Simulation summary

Compound	Space group	Case	Theory	Volume per atom [Å³/atom]
Ti2Ga0.75Ge0.25C	P63/mmc	random alloy	DFT-r2SCAN	13.5
Nd₆Zn₅	#139	-	DFT-r2SCAN	25.8
NiSn₂	#69	-	SevenNet-0 (machine-learned potential)	19.1
Ta₈Mo	#139	-	DFT-r2SCAN	17.7